TiMnPt2 (#123) | r2SCAN | elastic shear modulus 88.1 GPa | Young's modulus 230 GPa | Poisson's ratio 0.30 | density 13.8 g/cc | incompressibility K 194 GPa | universal anisotropy 0.20
Mg3Mn4S8 (C2/m) | r2SCAN | average net Bader charge per Mg atom 1.71 e | average net Bader charge per Mn atom 1.33 e | average net Bader charge per S atom -1.30 e
Sc4SiTe2S (P2/m) | r2SCAN | elastic shear modulus 51.6 GPa | Young's modulus 127 GPa | Poisson's ratio 0.23 | density 4.63 g/cc | incompressibility K 77.4 GPa | universal anisotropy 0.44
B2 VTc, neutral vanadium vacancy, in the vanadium-rich limit | r2SCAN | E_f 4.00 eV
Hf3CN2 (#71) | HSE06 | min. optical phonon freq. at Γ (imag. as negative) 136.9 cm⁻¹
RuBi4 (#125) | r2SCAN+rVV10 (remark: metallic, and in good metals electrons carry most of the heat) | B/G ratio 2.69 | longitudinal sound velocity 2.98 km s⁻¹ | shear-wave speed c_s 1.49 km s⁻¹ | v_m 1.67 km s⁻¹ | θ_Debye 166 K | minimum phonon thermal conductivity 0.37 W m-1 K-1
Zn4InGaO7 (P63/mmc), -3.6% biaxial strain in the (11-20) plane, other dimensions held | PBEsol | min. optical phonon freq. at Γ (imag. as negative) 19.31 cm⁻¹
V6Ni16Si7 G-phase | r2SCAN + spin-orbit coupling | magnetocrystalline anisotropy constant -0.13 MJ/m³ | magneto-crystalline anisotropy energy E_MCA -0.045 meV per magnetic atom | net spin magnetization 0.12 T
MnRhZnGa (#216) | r2SCAN | N_3d(E_F) of Mn in states/(eV·Mn atom) 0.37 | N_4d(E_F) of Rh in states/(eV·Rh atom) 0.50 | N_3d(E_F) of Zn in states/(eV·Zn atom) 0.009 | N_4s(E_F) of Ga in states/(eV·Ga atom) 0.041 | N_4p(E_F) of Ga in states/(eV·Ga atom) 0.31
Ag2SnGeBr6 (R3) | r2SCAN+rVV10 | energy separation between the two highest valence bands 0.14 eV
olivine-type Ca2SiS4 | diffusion Monte Carlo on cohesion (with LDA's fixed nodes) | cohesive energy E_coh from diffusion quantum Monte Carlo 4.736 eV atom⁻¹
Zr4SbAsP2 (#187) | r2SCAN | electronic density of states N(E_F) with SO coupling 0.25 per eV per atom
C14H18N4O4 (#14) | r2SCAN+rVV10 | computed band-gap energy 3.84 eV
Pd12Te (#2) | r2SCAN | total spin magnetic moment with spin-orbit coupling 2.23 μB per formula unit
ordered SnSb0.5As0.5 (#160) | r2SCAN+rVV10 | (ρλ)_max (worst transport axis) 16.2 ×10⁻¹⁶ Ω m²
Be3In2Te4 (#119) | r2SCAN | density 5.48 g/cc | E_compound − E_competing phases 70 meV/atom | cohesive energy E_c 3.16 eV atom⁻¹ | N(E_F) 0.08 per eV per atom